Computed values

Crystal	Method	Remark	Rigid work of separation [J m-2]	Equilibrium interlayer distance d_eq [angstrom]	WF of the contact [eV]	Vacuum level shift on adding the 2D layer [eV]
single-layer germanium monosulfide/nickel disilicide (111) interface	r²SCAN+rVV10	the sheet didn't stay whole	1.29	2.26	4.70	-0.210
single-layer WSSe (S side down)/titanium disulfide interface	r²SCAN+rVV10	-	0.282	3.29	5.98	-0.939